Computed values

monoclinic YLaBa2S4 in No. 10 by r2SCAN+rVV10 → resistivity × MFP, worst axis 21.7 ×10⁻¹⁶ Ω m²
monoclinic Sn4In2Mg3 in No. 12 by r2SCAN → resistivity × MFP, worst axis 12.4 ×10⁻¹⁶ Ω m²